Computed values

crystal, symmetry, method, result
tetragonal Ta2B, I4/mcm, DFT-r2SCAN, shear modulus of elasticity 194 GPa; E-modulus 466 GPa
monoclinic Hf3CoGe3, C2/m, DFT-r2SCAN, shear modulus of elasticity 83 GPa; E-modulus 211 GPa
triclinic C16H8Cl3Cu2N4S4Se4, P-1, r2SCAN+rVV10, shear modulus of elasticity 7.1 GPa; E-modulus 18.8 GPa; Poisson ratio 0.33; ρ 2.66 g/cm^3; B 17.4 GPa; elastic anisotropy index Aᵁ 3.3
orthorhombic FeCo4Zn, Cmmm, DFT-r2SCAN, shear modulus of elasticity 85.3 GPa; E-modulus 221 GPa; Poisson ratio 0.29; ρ 8.68 g/cm^3; B 178 GPa; elastic anisotropy index Aᵁ 2.7
orthorhombic Sr3Sb4, Fdd2, r2SCAN+rVV10, shear modulus of elasticity 19.6 GPa; E-modulus 49.3 GPa; Poisson ratio 0.26; ρ 5.15 g/cm^3; B 34.2 GPa; elastic anisotropy index Aᵁ 0.16
tetragonal ZrTiZnGa, I-4m2, DFT-r2SCAN, shear modulus of elasticity 58.6 GPa; E-modulus 150 GPa; Poisson ratio 0.28; ρ 6.69 g/cm^3; B 113 GPa; elastic anisotropy index Aᵁ 0.99
monoclinic Li4ScHf2N5, P2_1/c, DFT-r2SCAN, shear modulus of elasticity 131 GPa; E-modulus 306 GPa
orthorhombic NaBa3Eu3Si6O20, Ama2, DFT-r2SCAN, shear modulus of elasticity 44.3 GPa; E-modulus 114 GPa; Poisson ratio 0.29; ρ 4.65 g/cm^3; B 90.7 GPa; elastic anisotropy index Aᵁ 0.07